Calculated properties

Calculations on Sn3BN5 in Pbam with r2SCAN meta-GGA yield a density of 7.01 g/cm³ and a cohesive energy of 4.58 eV/atom.
Calculations on amorphous Ti49Hf28Ta23 oxide with r2SCAN+rVV10 (remark: a learned potential made the glass) yield a density of 6.50 g/cm³.